Formula & Symmetry & Case & Method & Mean phonon Γ/ω at 300 K (r2SCAN BTE) [%] \\
\hline
Ca2Mg(CO3)3 & P212121, #19 & temperature: 300 & Boltzmann equation in r2SCAN & 8.60 \\